trigonal TlErCr₂O₈ [#164]; HSE06 (remark: 4f levels left out); calculated smallest valence-to-conduction band separation at the same k-point: 3.97 eV; bandgap calculated with spin–orbit coupling (SOC): 3.84 eV; calculated lowest direct energy gap with spin–orbit effects: 3.96 eV
BiSbSe2Te [P21/m]; sX-LDA; calculated VBM–CBM gap: 0.64 eV [experiment: BiSbSe2Te (phase not stated): band gap 0.3 eV (single crystal, approximate, bulk gap of topological insulator)]
rhombohedral Ag₆PtF₁₂ [#148]; r2SCAN; log-log slope of magnetic moment versus volume: -0.05; bulk modulus: 63.4 GPa
tetragonal CoAu₅ [#123]; r2SCAN; magnitude of ms(Co) with SOC: 2.16 μB
triclinic Li₈Ba₁₆Sc₈AlSi₁₅ [#1]; r2SCAN (remark: the magnetic order is undecided); maximum atomic magnetic moment μ_max: 0.15 μB; volume magnetization μ0M: 0.01 T; absolute spin polarisation at the Fermi level: 21 %
monoclinic BiSb₃Se₆ [#11], Sb-site Cr (Cr_Sb), Wyck. 2e, frac. coords 0.35 0.25 0.93, defect's lowest-energy growth limit; r2SCAN+rVV10 with HSE06 band edges (remark: further charges may be stable); formation energy with the Fermi level at midgap: 0.20 eV
orthorhombic Dy₆Co₂Ga [#71]; r2SCAN; density of states at the Fermi level: 0.58 per eV per atom
trigonal InGeTe₃(0001) slab [#162], top layer 3 Te, then Ge, from the bulk band edges; r2SCAN+rVV10; surface electron affinity: 4.71 eV